Calculated properties

Crystal & Symmetry & Case & Theory & Remark & Result & expt. \\
\hline
rhombohedral lanthanum oxide fluoride & - & - & r2SCAN+rVV10 & - & self-trapping energy E_ST of a hole 0.58 eV; separation between the STH level and the top of the valence band 1.99 eV; hole hopping activation energy E_a 0.11 eV & - \\
GaI2Br & P21/c & - & r2SCAN+D4 & - & formation energy -0.67 eV per atom & - \\
Ca4Si3O9(OH)2 & No. 40 & - & r2SCAN, for one domain at 0 K & - & unsigned longitudinal piezoelectric modulus d in the c direction 2.7 pC/N & - \\
Cu2WO4 & No. 88 & - & r²SCAN & - & magnetic moment per atom 0.00 μB/atom & - \\
YSc2InN4 & No. 119 & Zr substitutional on Sc (site 2 of 2), on 1 of 8 sublattice sites & MACE-MPA-0 (machine-learned potential) & - & ΔE_sub 0.05 eV & - \\
K2TiMoO6 & No. 38 & - & SevenNet-0 (machine-learned potential) & - & wavenumber of the lowest-lying optical phonon at the Brillouin zone centre (negative if imaginary) 117.7 cm⁻¹ & - \\
CaPtAs & No. 109 & - & r²SCAN & - & magnetic moment per atom 0.00 μB/atom & - \\
cadmium(II) telluride & - & biaxially strained by -0.5% in the (110) plane & PBEsol & - & calculated band gap 0.62 eV & unstrained CdTe (cubic, F-43m): band gap 1.45 eV \\
BaSi2S5 & No. 227 & temperature: 300 & self-consistent phonons (a learned potential corrected by r2SCAN, on DFT's structure as the potential relaxed it when warm) & - & static frequency of the softest supercell mode at room temperature from SCPH with an r2SCAN-corrected MLIP -6 cm⁻¹; static frequency of the softest cell-doubling mode at room temperature (SCPH, r2SCAN-corrected potential) -6 cm⁻¹; static-limit frequency of the softest q = 0 optical phonon at room temperature from SCPH with a machine-learned force field corrected to r²SCAN 6 cm⁻¹; degree of anharmonicity at room temperature with zero-point vibrations included (SCPH, ML potential corrected to r2SCAN) 0.22; volume at room temperature from SCPH with an r2SCAN-corrected machine-learned potential 25.71 Å3/atom; SCPH lattice vibrational free energy at room temperature (r2SCAN-corrected machine-learned force field) -0.3 meV per atom & - \\
B3 beryllium selenide & - & biaxially strained by -1.5% in the (001) plane & PBEsol & - & directional harmonic mean hole mass ⟨1/m_h*⟩⁻¹ 0.348 m_0; Hill shear modulus 55.54 GPa; Young's modulus (Voigt–Reuss–Hill average) 137.2 GPa; strain energy per atom 4.088 meV per atom; average in-plane normal stress (+ tensile, − compressive) -2.257 GPa & - \\
ZrSnSe4 & No. 164 & neutral missing Se atom (next to 3 Sn), 24 atoms/cell & PBE+D3(BJ) & - & mean outward displacement of first-shell atoms from the defect site 0.021 Å; maximum host-atom displacement Δr_max 0.609 Å & - \\
B5P3As2 & No. 160 & biaxially strained by +3% in the (0001) plane & PBE0 & - & calculated minimum direct band gap 3.843 eV & - \\
CaPtSi3 & Cmmm & - & r²SCAN & - & formation energy -0.63 eV per atom & - \\
Zn2MnCr3O8 & P2/c & - & a study of an altermagnet's splitting in HSE06 (with r2SCAN's k-mesh correction) & from a coarse k-mesh & HSE06-calculated average altermagnetic (AM) splitting of opposite-spin bands 0.014 eV & - \\
Ru2VSi & Fm-3m & - & PBE & - & calculated band gap 0.00 eV & - \\
CoTcCl6 & No. 85 & - & r2SCAN+U & - & largest site-resolved magnetic moment 2.58 μ_B; μ_0M_s 0.00 T; energy advantage of parallel spin alignment over the best alternative arrangement -38.2 meV per magnetic atom & - \\
mercury(I) tungstate & No. 23 & - & r2SCAN+D4 & - & mean atomic volume 18.3 Å3/atom & - \\
β-gallium oxide hydroxide & No. 31 & - & r2SCAN+rVV10 & - & ρ_calc 5.48 g/cm^3; decomposition energy ΔE_d (compound minus competing phases) 13 meV per atom; cohesion energy 4.53 eV per atom & GaO(OH) (orthorhombic, Pnma): density 5.23 g/cm³ (298 K) \\
Tl2InCl3 & No. 65 & in the Tl2InBr3 lattice & HSE06@PBE & - & calculated minimum direct band gap 2.428 eV & - \\
BeCN2 & Pna21 & - & r²SCAN & - & ρ_calc 3.32 g/cm^3; cohesion energy 5.72 eV per atom & - \\
AgCd2AlSe4 & I-42m & - & r2SCAN+rVV10 with independent particles and HSE06's gap, at long wavelengths & - & zero-frequency birefringence at the independent-particle level 0.024; zero-frequency IPA refractive index n(0) 2.45 & - \\
CaMg2Sb2 & No. 164 & uniaxially strained by +1.2% along [1-100] & PBE+D3 & doubtful: the cell isn't fully relaxed & directional harmonic mean hole mass ⟨1/m_h*⟩⁻¹ 0.192 m_0; strain energy per atom 0.181 meV per atom; axial stress under uniaxial loading (tensile positive) 0.987 GPa & - \\
In3Al3N5P & P3m1 & +1.5% biaxial strain in the (0001) plane, other dimensions held & r²SCAN & - & average nearest-neighbor distance 2.018 Å; shortest N nearest-neighbour distance 1.867 Å; distance from N to its farthest first-shell neighbor 2.208 Å & - \\
chalcopyrite CuBSe2 & - & temperature: 600, doping: 20 & a relaxation time of 10 fs in r2SCAN with spin-orbit coupling & - & n-type PF_max (600 K, τ = 10 fs) 37.0 μW/(cm K²); p-type power factor maximised over carrier concentration at 600 K for a 10 fs scattering time 37.9 μW/(cm K²) & - \\